{"compound": "Cr2B", "space_group": "I4/mcm", "method": "MS-PBEl", "cell volume V [Å³]": 110.5, "number of formula units Z": 4, "volume per atom [Å³]": 9.206}
{"compound": "NiPt2CoSi4", "space_group": "Pm", "method": "MACE-MPA-0 (machine-learned potential)", "cell volume V [Å³]": 109.2, "number of atoms in the cell": 8}
{"compound": "Al3As2Sb", "space_group": "Immm", "method": "PBEsol", "cell volume V [Å³]": 236.7, "number of formula units Z": 2}
{"compound": "C11H12N2O9", "space_group": "P-1", "method": "r2SCAN+rVV10", "cell volume V (68 atoms) [Å³]": 605.2}